DFT results

compound  space group  system  functional  remark  result  experiment
Ga5As3S3  Pmm2  interstitial S  r²SCAN with HSE06 band edges  further charges may be stable  ε(0/2-) − E_v 1.54 eV; E_c − ε(0/2-) 0.17 eV  -
olivine-type Mg2SiSe4  -  Co-for-Mg substitution (Co_Mg), on the 4a site, fractional coordinates 0, 0, 0  r²SCAN with HSE06 band edges  -  ε(+/0) − E_v 0.68 eV; E_c − ε(+/0) 2.39 eV; ε(0/-) − E_v 2.13 eV; E_c − ε(0/-) 0.94 eV  -
zinc-blende GaAs  F-43m, cubic  Si-for-As substitution (Si_As)  r²SCAN with HSE06 band edges  -  ε(0/-) − E_v 0.03 eV; E_c − ε(0/-) 1.32 eV  GaAs (F-43m): defect level above the valence band = 35.2 meV (for Si, acceptor, As site), defect level above the valence band = 34.8 meV (for Si, acceptor, As site)
monoclinic Sr3B6O11F2  P21, monoclinic  Cl-for-O substitution (Cl_O), on the 2a site, fractional coordinates 0.05, 0.48, 0.45  HSE06  -  ε(+/-) − E_v 4.77 eV; E_c − ε(+/-) 2.48 eV  -
Ruddlesden-Popper K3Zn2F7  -  Zn interstitial (Zn_i)  HSE06  further charges may be stable  ε(2+/0) − E_v 4.29 eV; E_c − ε(2+/0) 2.34 eV  -
orthorhombic Rb2AgNbS4  Fddd, orthorhombic  Nb vacancy (V_Nb)  r²SCAN+rVV10 with HSE06 band edges  further charges may be stable  ε(+/0) − E_v 1.63 eV; E_c − ε(+/0) 1.50 eV; ε(0/-) − E_v 1.94 eV; E_c − ε(0/-) 1.20 eV  -
cubic ZrAuIn  F-43m, cubic  Sn-for-In substitution (Sn_In)  HSE06  -  ε(+/0) − E_v 0.68 eV; E_c − ε(+/0) 0.00 eV  -
MgAl2O4 spinel  Fd-3m, cubic  Al interstitial (Al_i)  DD-RSH-CAM  further charges may be stable  ε(+/0) − E_v 9.21 eV; E_c − ε(+/0) 0.09 eV  -
Ca2MgO3  P-3m1  Li on Ca's site  r²SCAN with HSE06 band edges  further charges may be stable  ε(0/-) − E_v 1.06 eV; E_c − ε(0/-) 4.67 eV  -
monoclinic ordered CuIn0.5Ga0.5TeSe  C2, monoclinic  Mg-for-In substitution (Mg_In)  HSE06  -  ε(0/-) − E_v 0.03 eV; E_c − ε(0/-) 0.94 eV  -
monoclinic SrAl2GeO6  C2/c, monoclinic  Li-for-Sr substitution (Li_Sr)  r²SCAN with HSE06 band edges  further charges may be stable  ε(0/-) − E_v 1.49 eV; E_c − ε(0/-) 4.12 eV  -
monoclinic Ca4GeN4  P21/c, monoclinic  Al-for-Ge substitution (Al_Ge)  r²SCAN with HSE06 band edges  -  ε(0/-) − E_v 0.86 eV; E_c − ε(0/-) 1.60 eV  -